Computed values

r²SCAN+rVV10 with HSE06 band edges predicts that the cubic TbAs(100)/orthorhombic Ba2In2O5(100) interface (remark: this method failed a lab check: a barrier's change between two metals on one substrate; 4f levels left out) has an n-SBH of 1.59 eV and a p-SBH of 0.59 eV.

r²SCAN+rVV10 predicts that hexagonal KAuTe (P63/mmc) has an elastic stiffness constant C11 of 96.3 GPa, an elastic stiffness constant C12 of 51.7 GPa, an elastic stiffness constant C13 of 13.0 GPa, an elastic stiffness constant C33 of 30.0 GPa and an elastic stiffness constant C44 of 13.7 GPa.

r2SCAN predicts that Ag6InGa8 (R-3) has a real dielectric function ε_1(633 nm) of -25 and an imaginary part of the relative permittivity at 633 nm of 27.

r2SCAN predicts that triclinic PbCuF6 (P-1) has a rigidity modulus of 21.2 GPa, a Young's modulus E of 49.5 GPa, a Poisson's ratio ν of 0.17, a volumetric mass density of 5.79 g/cm^3, a bulk modulus of 21.0 GPa and an A_U of 3.8.

r2SCAN predicts that rhombohedral Mg2Cr5C3 (R-3m) (without spin polarization) has a ΔH_f of 0.19 eV per atom.

r²SCAN with HSE06 band edges predicts that Cr on Sc's site in K4Er3ScO8 (R-3m) has an emission bandwidth at 300 K for electron capture by a center of charge +1 of 0.69 eV.

r²SCAN with the gap of HSE06, with independent particles predicts that rock-salt SnTe (Fm-3m) has a k_film(193 nm) of 1.56 and an optical constant n of the film at a wavelength of 193 nm of 1.46.

PET-OMAD-S (machine-learned potential) gives PbHgSeTe (P3m1) a ΔH_f of -0.15 eV per atom.

PBEsol predicts that cubic LuAlO3 (Pm-3m) has an orientationally averaged effective hole mass (harmonic average) of 0.721 m_0.

r2SCAN predicts that orthorhombic HoMoB4 (Pbam) (evaluated at temperature T = 300 K) has a lattice thermal conductivity along the a axis within a single 100 nm grain of 10 W/m·K, a lattice thermal conductivity along the b axis within a single 100 nm grain of 8.4 W/m·K and a c-axis κ_ph within one 100 nm crystallite of 12 W/m·K.

optB86b-vdW predicts that NZP-type RbTi2(PO4)3 has a C33 of 226 GPa, a C44 of 81.0 GPa and a C66 of 48.6 GPa.

HSE06 gives Li6Ni2MnSc2VMo4O16 (P222) (remark: the magnetic order is undecided) a magnetic moment of 0.06 μ_B/atom.